Formula & Symmetry & Method & Remark & Result \\
\hline
W$_{8}$Pt & I4/mmm & DFT-PBEsol & - & cell volume V (Z = 2) 282.6 Å³ \\
BaLaAuS$_{3}$ & Pnma & r2SCAN+rVV10 & - & unit cell volume 613.9 Å³; number of atoms in the cell 24; volume per atom 25.58 Å³ \\
BaAuSb & P63/mmc & DFT (r2SCAN) & - & volume of the conventional unit cell 188.0 Å³; number of atoms in the cell 6 \\
Re$_{6}$Mn$_{23}$ & Fmm2 & DFT (r2SCAN) & - & unit-cell volume 1564 Å³; number of formula units Z 4 \\
HfNb$_{2}$Si$_{2}$C$_{5}$ & R3m & PET-OMat-S (machine-learned potential) & - & unit cell volume (hexagonal axes) 396.3 Å³; number of atoms in the cell 30 \\
Tm7P3S6 & P-31m & r2SCAN+rVV10 & - & unit cell volume (Z = 1) 370.1 Å³; volume per atom 23.13 Å³ \\
Au$_{2}$SiP$_{2}$ & Cmcm & PET-OMAD-S (machine-learned potential) & - & unit cell volume (20 atoms) 381.0 Å³; volume per atom 19.05 Å³ \\
LaZnPO & P4/nmm & DFT-PBEsol & - & unit-cell volume (8 atoms) 139.6 Å³ \\
Cu & Fm-3m & DFT (r2SCAN) & - & conventional cell volume (4 atoms) 46.01 Å³ \\
Na2SnGeF4Br2 & Pm & hybrid DFT (HSE06) & - & conventional cell volume 206.7 Å³; number of formula units Z 1; volume per atom 20.67 Å³ \\
corundum V2O3 & R-3c & DFT-PBEsol & - & volume of the conventional unit cell (hexagonal axes, 30 atoms) 281.3 Å³; volume per atom 9.377 Å³ \\
SrCu$_{2}$O$_{3}$ & Cmmm & r2SCAN+U & - & unit-cell volume 158.6 Å³; number of atoms in the cell 12; volume per atom 13.22 Å³ \\
Ir$_{3}$Zn$_{5}$ & Cmmm & DFT (r2SCAN) & - & volume of the unit cell 216.8 Å³; number of atoms in the cell 16 \\
Ta2VSi2C5 & P3m1 & OFR2 & - & unit cell volume (Z = 1) 119.8 Å³ \\
Lu$_{2}$MgS$_{4}$ thiospinel & - & r2SCAN+rVV10 & - & volume of the unit cell 1299 Å³; number of formula units Z 8 \\
Ta3Nb2VN6 & Pm & DFT-PBE & - & unit cell volume 127.3 Å³; number of atoms in the cell 12; volume per atom 10.61 Å³ \\
Ta3Ge2 & P4/mbm & DFT (r2SCAN) & - & unit cell volume 164.6 Å³; number of formula units Z 2 \\
Li$_{24}$CuZn$_{7}$P$_{4}$ & P3m1 & DFT-PBEsol & - & volume of the unit cell 488.5 Å³; number of atoms in the cell 36 \\
LiSrAlF$_{6}$ & P312 & r2SCAN0 & - & volume of the unit cell (9 atoms) 112.3 Å³ \\
half-Heusler ScRhTe & - & r2SCAN+rVV10 & - & cell volume 244.7 Å³; number of formula units Z 4; volume per atom 20.39 Å³ \\
K$_{2}$NaLiS$_{2}$ & P-4m2 & vdW-DF-cx & - & unit cell volume (6 atoms) 142.9 Å³ \\
RbC$_{6}$F & P3m1 & r2SCAN+rVV10 & - & cell volume V (Z = 1) 103.2 Å³ \\
FePS$_{3}$ & C2/m & rev-vdW-DF2 & not the ground state & unit cell volume (20 atoms) 376.1 Å³ \\
MnAgIn$_{2}$Te$_{4}$ & I-42m & PET-OMat-S (machine-learned potential) & - & volume of the conventional unit cell 563.4 Å³; number of formula units Z 2 \\